crystal & symmetry & functional & electron density-of-states effective mass [mₑ] & effective density of states in the conduction band at 300 K [per cm³] & gap to the next-higher conduction band [eV] & valence-band hole effective mass [mₑ] & m*$_{DOS}$,h [mₑ] & VB effective density of states at 300 K [per cm³] \\
\hline
K3Na2TlCl6 & C2/m & r²SCAN+rVV10 & 1.2 & 3.2e+19 & 0.65 & 3.7 & 4.6 & 2.5e+20 \\
monoclinic C$_8$H$_{10}$N$_8$O$_2$ & No. 14 & r²SCAN+rVV10 & 7.4 & 5.1e+20 & 0.00 & 3.9 & 3.4 & 1.5e+20 \\